## Pt9Mn2Ti [No. 123]
DFT-r2SCAN results
nearest-neighbour Mn–Pt distance: 2.75 angstrom
shortest Pt–Pt distance: 2.75 angstrom
nearest-neighbour Ti–Pt distance: 2.75 angstrom

## Co4ZrLu (331) surface [No. 216], without spin polarization
DFT-PBEsol results
specific surface energy: 2.5 J m-2

## Ti3Te4Se2 [No. 156]
r2SCAN+rVV10 results
nearest-neighbour Ti–Se distance: 2.54 angstrom
nearest-neighbour Ti–Te distance: 2.75 angstrom

## AgY2 [No. 62]
DFT-r2SCAN results
formation energy per atom: -0.2 eV per atom

## stillwellite-type lead borophosphate
r2SCAN shifted to the HSE06 gap + SOC results
refractive index at 589 nm (E ⊥ c): 1.88
refractive index for 589 nm light polarised parallel to the c-axis: 1.91

## Si2Te [Cmcm], electrons
r2SCAN + SOC results
remark: The undoped crystal's own electrons and holes change the coefficient by 10 μV/K or more up to 10²⁰ per cm³ at 300 K, up to 10²⁰ at 600 K and up to 10²¹ at 900 K, and the second set's often at heavier doping and lower temperature too. Those values, of which some even have their sign reversed, hang on the overlap, and on giving electrons and holes the same relaxation time. r2SCAN can close a real gap. HSE06 gives these bands a gap of 0.05 eV
thermoelectric power (TEP) at 900 K with doping of 1e+18 per cubic centimetre: -24 uV/K
thermoelectric power (TEP) at 900 K with doping of 1e+19 per cubic centimetre: -26 uV/K
thermoelectric power (TEP) at 900 K with doping of 1e+20 per cubic centimetre: -49 uV/K
thermoelectric power (TEP) at 900 K with doping of 1e+21 per cubic centimetre: -106 uV/K

## Mg2Cd5S5Se2 [Cm]
DFT-r2SCAN results
formation energy per atom: -1.0 eV per atom

## PuLi2CsBr6 [No. 146]
r2SCAN+rVV10 results
nearest-neighbour Li–Br distance: 2.70 angstrom
nearest-neighbour Pu–Br distance: 2.88 angstrom
nearest-neighbour Cs–Br distance: 3.42 angstrom